{"compound": "HfMoS3Te", "space_group": "P3m1, no. 156", "method": "rev-vdW-DF2", "volume of the conventional unit cell (6 atoms) [Å³]": 126.5}
{"compound": "Heusler MgNi2Sn", "method": "GGA-PBE", "volume of the conventional unit cell [Å³]": 235.9, "number of atoms in the cell": 16}
{"compound": "Cd3Y2Al3", "space_group": "P-6m2, no. 187", "method": "PET-OMat-S (machine-learned potential)", "volume of the conventional unit cell [Å³]": 201.5, "number of atoms in the cell": 8, "volume per atom [Å³]": 25.19}
{"compound": "Ni2HfO4", "space_group": "P41, no. 76", "method": "r2SCAN+U", "volume of the conventional unit cell (Z = 4) [Å³]": 321.7}
{"compound": "Nb2VCr", "space_group": "Cmmm, no. 65", "method": "GGA-PBEsol", "volume of the conventional unit cell (8 atoms) [Å³]": 118.4}
{"compound": "Co3Ge", "space_group": "Cmcm", "method": "r²SCAN", "volume of the conventional unit cell (Z = 4) [Å³]": 180.6}
{"compound": "ZrTaSi2", "space_group": "P21/m", "method": "PET-OMat-S (machine-learned potential)", "volume of the conventional unit cell [Å³]": 131.6, "number of formula units Z": 2}
{"compound": "KAg2SbS4", "space_group": "I-42m, no. 121", "method": "r²SCAN", "volume of the conventional unit cell (16 atoms) [Å³]": 406.4}